Computed values

crystal	symmetry	functional	result
Sc$_{3}$TiC$_{2}$	P-3m1, No. 164	r²SCAN	volume of the unit cell (Z = 3) 295.0 Å³
Mg2Si2SbP3	C2	HSE	volume of the unit cell 363.7 Å³; number of formula units Z 2; volume per atom 22.73 Å³
Na$_{4}$PtPdC$_{4}$	P-3m1, No. 164	GGA-PBEsol	unit-cell volume (10 atoms) 180.2 Å³
ordered Ba$_{0.5}$Sr$_{0.5}$Si$_{2}$	P2/m, No. 10	r²SCAN	unit-cell volume (6 atoms) 147.5 Å³
BaLa2O4	R-3m	r²SCAN+U	volume of the unit cell (hexagonal axes, Z = 3) 374.6 Å³
RbLa2H2S2	P-3m1	r²SCAN	cell volume (Z = 3) 504.8 Å³; volume per atom 24.04 Å³
PtAu$_{3}$	C2/m, No. 12	LDA	volume of the conventional unit cell 129.5 Å³; number of atoms in the cell 8; volume per atom 16.19 Å³
trigonal Hf1 S6 Ti1 Zr1	P3m1	MACE-MPA-0 (machine-learned potential)	conventional cell volume (Z = 1) 158.8 Å³; volume per atom 17.65 Å³
Ba$_{2}$SrCaSe$_{3}$S	P1, No. 1	HSE	unit-cell volume 504.4 Å³; number of atoms in the cell 16; volume per atom 31.52 Å³
Hf$_{5}$PtZn$_{4}$	P4/mmm, No. 123	GGA-PBEsol	unit-cell volume (Z = 1) 173.9 Å³
Ca8Fe5Al3O20	P1	r²SCAN+U	cell volume 427.0 Å³; number of atoms in the cell 36
ferric titanate (Fe$_{2}$TiO$_{5}$)	C2/c, No. 15	r²SCAN	volume of the conventional unit cell 331.5 Å³; number of formula units Z 4
Ge$_{2}$Si$_{3}$C$_{3}$Sn$_{2}$	R3m, No. 160	SevenNet-0 (machine-learned potential)	unit cell volume (hexagonal axes, Z = 3) 494.2 Å³
ScNi$_{4}$Au	F-43m, No. 216	GGA-PBEsol	unit-cell volume (Z = 4) 303.9 Å³
magnesium telluride (MgTe)	F-43m, No. 216	WC	unit-cell volume 267.0 Å³; number of atoms in the cell 8
SnSi$_{5}$C$_{6}$	Cm, No. 8	r²SCAN	unit cell volume (Z = 2) 268.8 Å³; volume per atom 11.20 Å³
Cs2NaBiBr6	Fm-3m	SCAN	unit cell volume (Z = 4) 1487 Å³
Y2CoAl8	P4/mmm	GGA-PBE	volume of the unit cell (11 atoms) 198.6 Å³; volume per atom 18.06 Å³
Cd$_{2}$Sn$_{3}$O$_{8}$	C2/m, No. 12	MACE-MPA-0 (machine-learned potential)	unit cell volume (Z = 2) 369.0 Å³
Mo$_{4}$SeTe$_{7}$	P3m1, No. 156	LDA	unit cell volume 277.5 Å³; number of formula units Z 1
Zn2GaO2N	P63mc	HSE	cell volume 140.6 Å³; number of formula units Z 2
Dy$_{2}$ZrS$_{5}$	Pnma, No. 62	r²SCAN	unit cell volume (Z = 4) 649.6 Å³
RhZn$_{2}$Ga	P6$_{3}$/mmc, No. 194	GGA-PBEsol	unit cell volume 119.3 Å³; number of formula units Z 2; volume per atom 14.91 Å³
InCuGa$_{2}$O$_{4}$	P-6m2, No. 187	MACE-MPA-0 (machine-learned potential)	cell volume V (Z = 1) 99.38 Å³